Simulation summary

Task: estimate the r2SCAN result for Ba6Sr2Ag (P-6m2).
Answer: volume 59 Å3/atom

Q: What does MACE-MPA-0 (machine-learned potential) give for tetragonal Sr2Fe2OS2Cl2 (I4/mmm) (-2% [001] uniaxial strain)?
A: The volume is 21 Å3/atom.

Q: What does r2SCAN give for rhombohedral Ta2RhC (R-3m)?
A: The volume is 14 Å3/atom.

Q: What does r²SCAN+D4 give for tetragonal KZn2AlO4 (I-42m)?
A: The volume is 12 Å3/atom.

Task: estimate the PBEsol result for Cs3SO4H (P-43m).
Answer: volume 23 Å3/atom

Q: What does r2SCAN give for tetragonal Zr2Ti5Ni2Zn (P4/mbm)?
A: The volume is 17 Å3/atom.

Task: estimate the r2SCAN result for tetragonal LiZr2Mo (P4/mmm).
Answer: volume 20 Å3/atom

Q: What does r2SCAN give for hexagonal Hf2Ti (P6_3/mmc)?
A: The volume is 21 Å3/atom.